Formula	Symmetry	Theory	Result
HfTaW2Si4C8	Cm	DFT-PBEsol	volume of the conventional unit cell 382.8 Å³; number of atoms in the cell 32
Au3In4	Cmmm	DFT-r2SCAN	unit cell volume 325.4 Å³; number of atoms in the cell 14
ordered Zr0.75Ti0.25O2	P4/mmm, #123	DFT (LDA)	unit cell volume 122.0 Å³; number of atoms in the cell 12
Fe2Co2Al	R-3m, #166	DFT-r2SCAN	conventional cell volume (hexagonal axes) 174.3 Å³; number of formula units Z 3
CaMo2O4	Cmcm, #63	r²SCAN+D3(BJ)	conventional cell volume 312.8 Å³; number of formula units Z 4; volume per atom 11.17 Å³
Mg2Zr5C4N2	P-3m1, #164	DFT-r2SCAN	volume of the unit cell 177.7 Å³; number of formula units Z 1
MgNi3GeSe2	R-3m, #166	DFT-r2SCAN	volume of the unit cell (hexagonal axes, Z = 3) 333.9 Å³
ordered Si0.125Ge0.875	Cm, #8	DFT-r2SCAN	unit-cell volume 358.6 Å³; number of atoms in the cell 16; volume per atom 22.41 Å³
SrAl3	Pmmn, #59	DFT-r2SCAN	volume of the conventional unit cell 186.7 Å³; number of atoms in the cell 8; volume per atom 23.34 Å³
BaMgCo4O7	Imm2	r²SCAN+U	unit cell volume 326.0 Å³; number of atoms in the cell 26; volume per atom 12.54 Å³
C16H14S2	P-1, #2	r²SCAN+rVV10	unit cell volume (Z = 2) 574.1 Å³
TaRuCo	P63/mmc	DFT-r2SCAN	conventional cell volume (Z = 2) 81.87 Å³